Within r2SCAN meta-GGA, Ba2 Cl2 Fe2 O1 Se2 (I4/mmm, no. 139) is found to have a cell volume V of 402.3 Å³, a number of atoms in the cell of 18 and a volume per atom of 22.35 Å³.